Crystal  Symmetry  Method  r²SCAN bandgap excluding SOC [eV]
RhYTeO₆  P3̄1c, No. 163  r2SCAN  2.60
AgSr₂LiO₄  P4/mmm, No. 123  r2SCAN  1.07
In₂AgF₇  R3̄m, No. 166  r2SCAN  1.27
Sr₅Sb₄  Cmce, No. 64  r2SCAN  0.31
TaP4S5Cl5  P-1  r2SCAN  2.20